Simulation summary

Gd4MgIr (F-43m) was studied in r2SCAN, where its energy above hull equals 0.0 meV/atom, its cohesive energy equals 4.56 eV/atom, its states at Fermi level equals 0.63 per eV per atom, its unenhanced Sommerfeld coefficient equals 8.88 mJ/(mol K²), its density equals 8.43 g/cm³ and its formation energy with spin-orbit coupling equals -0.405 eV/atom.

Within r²SCAN, harmonic, ScWN3 (R3c) is found to have a ratio of the lowest phonon gap's upper edge to its lower (1 if there is no gap) by r2SCAN of 1.03, a zero-point energy by r2SCAN of 73.3 meV per atom and a vibrational entropy at 298 K by r2SCAN of 90.0 J/(mol K).

Within PBEsol+DMFT, a (110) slab of Ti2Nb2CN3 (P4/mmm) (6.5 Å slab) is found to have an electronic heat capacity coefficient γ of 8.904 mJ/(mol K²).

Within r2SCAN, ZrRu3C (Pm-3m) is found to have a vibrational entropy (50 K) of 6.5 J/(mol K), a vibrational entropy (100 K) of 34.5 J/(mol K), a vibrational entropy (200 K) of 89.5 J/(mol K), a vibrational entropy (298 K) of 129.5 J/(mol K), a vibrational entropy (600 K) of 209.0 J/(mol K) and a vibrational entropy (1000 K) of 271.0 J/(mol K).

Within r2SCAN, HfPtCuAl (F-43m) is found to have an energy above hull of 47 meV/atom, a cohesive energy of 5.67 eV/atom, a states at Fermi level of 0.33 per eV per atom, an unenhanced Sommerfeld coefficient of 3.08 mJ/(mol K²), a density of 12.34 g/cm³ and a formation energy with spin-orbit coupling of -0.791 eV/atom.

CaMg2Zn10 (Fmmm) was studied in r2SCAN, where its energy above hull equals 117 meV/atom, its cohesive energy equals 1.65 eV/atom, its states at Fermi level equals 0.29 per eV per atom, its unenhanced Sommerfeld coefficient equals 9.0 mJ/(mol K²) and its density equals 5.70 g/cm³.

YScNi2Ga2 (P-3m1) was studied in r2SCAN, where its energy above hull equals 8 meV/atom, its cohesive energy equals 4.52 eV/atom, its states at Fermi level equals 0.64 per eV per atom, its unenhanced Sommerfeld coefficient equals 9.12 mJ/(mol K²) and its density equals 6.35 g/cm³.

PtNi3Si2 (P-6m2) was studied in PBEsol+DMFT, where its electronic heat capacity coefficient γ equals 9.444 mJ/(mol K²).

La4Ag3Au (P4/mmm) was studied in r2SCAN, where its energy above hull equals 21 meV/atom, its cohesive energy equals 3.88 eV/atom, its states at Fermi level equals 0.77 per eV per atom, its unenhanced Sommerfeld coefficient equals 14.48 mJ/(mol K²), its density equals 8.10 g/cm³ and its formation energy with spin-orbit coupling equals -0.414 eV/atom.

Within r2SCAN, Tb2CuGe4O12 (P-1) is found to have a vibrational entropy (50 K) of 30 J/(mol K), a vibrational entropy (100 K) of 104 J/(mol K), a vibrational entropy (200 K) of 256 J/(mol K), a vibrational entropy (298 K) of 382 J/(mol K), a vibrational entropy (600 K) of 659 J/(mol K) and a vibrational entropy (1000 K) of 885 J/(mol K).

NiPd12Pt3 (P4/mmm) was studied in r2SCAN, where its energy above hull equals 28 meV/atom, its cohesive energy equals 4.44 eV/atom, its states at Fermi level equals 1.30 per eV per atom, its unenhanced Sommerfeld coefficient equals 49.1 mJ/(mol K²), its density equals 13.49 g/cm³ and its formation energy with spin-orbit coupling equals -0.013 eV/atom.

Ce6Ru2Pb (C2/m) was studied in r2SCAN, where its cohesive energy equals 4.77 eV/atom, its states at Fermi level equals 1.77 per eV per atom, its unenhanced Sommerfeld coefficient equals 37.62 mJ/(mol K²), its density equals 8.86 g/cm³ and its formation energy with spin-orbit coupling equals -0.409 eV/atom.